Computed values

Q: What does vdW-DF2 give for VMo$_{2}$S$_{5}$Se in P3m1?
A: The unit cell volume is 183.0 Å³ and the number of atoms in the cell is 9.

Q: What does DFT (r2SCAN) give for BaMoOsP$_{2}$ in I$\bar{4}$m2?
A: The unit-cell volume is 206.7 Å³ and the number of atoms in the cell is 10.

Task: estimate the DFT (PBEsol) result for As$_{2}$Sb$_{2}$Se$_{3}$Te$_{3}$ in Pm.
Answer: unit cell volume (10 atoms) 261.6 Å³ and volume per atom 26.16 Å³

Task: estimate the DFT (r2SCAN) result for Lu$_{2}$CoGa$_{8}$ in P4/mmm.
Answer: unit cell volume (11 atoms) 186.5 Å³

Task: estimate the PET-OMAD-S (machine-learned potential) result for Ga$_{2}$Al$_{2}$P$_{3}$As in P3m1.
Answer: conventional cell volume 167.2 Å³ and number of formula units Z 1

Task: estimate the DFT (r2SCAN) result for post-perovskite calcium stannate.
Answer: cell volume V (20 atoms) 243.6 Å³

Q: What does rev-vdW-DF2 give for vanadium ditelluride in P6$_{3}$mc?
A: The unit cell volume is 150.9 Å³ and the number of formula units Z is 2.

Q: What does rVV10 give for Ni2SiO4 in Fd-3m?
A: The cell volume V (56 atoms) is 542.6 Å³.

Q: What does GFN1-xTB (tight binding) give for ordered Zr$_{0.75}$Ti$_{0.25}$Se$_{2}$ in Imm2?
A: The unit cell volume is 1167 Å³, the number of atoms in the cell is 48 and the volume per atom is 24.32 Å³.

Task: estimate the DFT (r2SCAN) result for Ta4Nb5Rh in P4/mmm.
Answer: unit cell volume 175.7 Å³, number of formula units Z 1 and volume per atom 17.57 Å³

Q: What does rev-vdW-DF2 give for scheelite-type sodium periodate?
A: The cell volume V (24 atoms) is 338.2 Å³.

Task: estimate the DFT (r2SCAN) result for AgNiCo$_{4}$S$_{8}$ in F$\bar{4}$3m.
Answer: volume of the unit cell 871.9 Å³, number of formula units Z 4 and volume per atom 15.57 Å³

Q: What does rev-vdW-DF2 give for Mg$_{4}$TeSeCl$_{4}$ in C2/m?
A: The unit cell volume (20 atoms) is 461.5 Å³.

Q: What does PET-OMat-S (machine-learned potential) give for dimolybdenum nitride in R$\bar{3}$m?
A: The cell volume (hexagonal axes, Z = 3) is 108.6 Å³.

Q: What does DFT (r2SCAN) give for Lu$_{6}$Zn$_{23}$ in Fm$\bar{3}$m?
A: The volume of the conventional unit cell is 1900 Å³ and the number of atoms in the cell is 116.

Task: estimate the r2SCAN+SOC result for Ir$_{4}$Cu$_{3}$ in R3.
Answer: cell volume V (hexagonal axes, 21 atoms) 278.3 Å³

Q: What does rev-vdW-DF2 give for WVSe$_{2}$Te$_{2}$ in P3m1?
A: The volume of the conventional unit cell (Z = 1) is 136.8 Å³.

Task: estimate the r2SCAN+SOC result for Si$_{3}$MoRu$_{2}$ in P4/mmm.
Answer: unit cell volume (Z = 1) 77.03 Å³ and volume per atom 12.84 Å³

Q: What does r2SCAN+rVV10 give for manganese(II) chloride in Pmmn?
A: The unit cell volume is 135.7 Å³, the number of atoms in the cell is 6 and the volume per atom is 22.62 Å³.

Q: What does MACE-MPA-0 (machine-learned potential) give for TiNbSi4 in Amm2?
A: The cell volume is 175.3 Å³ and the number of formula units Z is 2.

Q: What does vdW-DF3-opt2 give for FeBr2 in P-3m1?
A: The conventional cell volume (Z = 1) is 71.37 Å³.

Q: What does PET-MAD-S 1.6 (machine-learned potential) give for MgBe$_{2}$P$_{2}$ in P$\bar{3}$m1?
A: The unit-cell volume is 71.81 Å³ and the number of atoms in the cell is 5.

Task: estimate the DFT (r2SCAN) result for NaPb$_{2}$SbTe$_{4}$ in C2/m.
Answer: unit cell volume 535.4 Å³, number of atoms in the cell 16 and volume per atom 33.46 Å³

Q: What does DFT (r2SCAN) give for triclinic RbK3Sn2I12 in No. 1?
A: The conventional cell volume (18 atoms) is 777.7 Å³.

Q: What does rVV10 give for 3R-tungsten diselenide in R3m?
A: The cell volume (hexagonal axes, Z = 3) is 192.4 Å³ and the volume per atom is 21.38 Å³.

Task: estimate the PET-OMAD-S (machine-learned potential) result for cinnabar mercury telluride in P3$_{1}$21.
Answer: volume of the conventional unit cell (6 atoms) 179.3 Å³

Task: estimate the PET-OMat-S+D3(BJ) (machine-learned potential) result for scrutinyite-type tin dioxide.
Answer: conventional cell volume 146.0 Å³ and number of atoms in the cell 12

Task: estimate the DFT (PBEsol) result for Y2WO6 in Cmce.
Answer: unit cell volume (Z = 4) 459.3 Å³

Q: What does hybrid DFT (HSE06) give for La$_{2}$HfO$_{2}$ in I4/mmm?
A: The volume of the unit cell (10 atoms) is 260.1 Å³.

Q: What does DFT (r2SCAN) give for FeNiGe in Cmcm?
A: The unit cell volume is 145.4 Å³, the number of formula units Z is 4 and the volume per atom is 12.12 Å³.

Q: What does SOGGA11 give for Ti$_{2}$NbIn in P4/mmm?
A: The volume of the unit cell (Z = 1) is 76.41 Å³.

Task: estimate the r2SCAN+D4 result for Ag$_{3}$CuTa$_{8}$F$_{48}$ in P$\bar{1}$.
Answer: unit cell volume 858.0 Å³, number of formula units Z 1 and volume per atom 14.30 Å³